DFT results

YPtAl intermetallic in Pnma by r²SCAN, intrinsic part, bands filled at 300 K → spin Hall conductivity in r2SCAN with the spin along its own flow 176 ħ/e S/cm, spin Hall conductivity in r2SCAN 292 ħ/e S/cm